Simulation summary

BaSr2Sc2O6 (I4/mmm), Mg on the Sr site, 1 of 6 replaced | r2SCAN+D3(BJ) (remark: doubtful: it includes the strain energy of another functional's geometry) | substitution energy: 2.18 eV
Cd2HgSSe2 (P3m1), Te on the Se site (next to 1 Cd and 3 Hg), 1 of 8 replaced | HSE06 | substitution energy: 0.31 eV
In3GaNAs3 (P1), Pb on the Ga site, 1 of 4 replaced | r2SCAN-L (remark: doubtful: it includes the strain energy of another functional's geometry) | substitution energy: 1.21 eV
D019 MoIr3, La on the Mo site, 1 of 6 replaced | r²SCAN (remark: doubtful) | substitution energy: 1.72 eV
Ti2AlN (P6_3/mmc), P on the N site, 1 of 8 replaced | HSE06 | substitution energy: 3.40 eV
FeAl3Si2 (I4cm), Mn substituting for Fe, 1 in 4 | HSE06 | substitution energy: 0.76 eV
palmierite-type Sr3V2O8, Hf on the vanadium site, 1 of 4 replaced | HSE06 (remark: doubtful: it includes the strain energy of another functional's geometry) | substitution energy: 2.96 eV
CaCu2O3 (Pmmn), Ag on the Cu site, 1 of 16 replaced | PBEsol | substitution energy: 0.94 eV
SrPd3Si (C2/m), Ag substituting for Pd (12-fold site), 1 in 18 | r²SCAN | substitution energy: 0.95 eV
low-cristobalite AlPO4, Si on the Al site, 1 of 4 replaced | MACE-MPA-0+D3(BJ) (machine-learned potential) | substitution energy: 1.65 eV
Pd5AuAl6 (P2/m), In on the Pd site (site 2 of 3), 1 of 20 replaced | r²SCAN (remark: doubtful) | substitution energy: 2.80 eV
Ba7In3O2 (P2/m), La on the Ba site (site 3 of 4), 1 of 14 replaced | PBEsol | substitution energy: -0.25 eV
Ti3Ag (P4/nmm), Au substituting for Ag, 1 in 8 | HSE06 | substitution energy: -0.68 eV
SrCu3Si2 (P6_3/mmc), As on the Si site, 1 of 12 replaced | vdW-DF3-opt1 (remark: doubtful: it includes the strain energy of another functional's geometry) | substitution energy: -0.27 eV
Sr2CoO2Br2 (I4/mmm), P substituting for O, 1 in 10 | HSE06+D3(BJ) | substitution energy: 6.40 eV
Zr3AlC2 MAX phase, Sn on the Al site, 1 of 6 replaced | HSE06 | substitution energy: -0.84 eV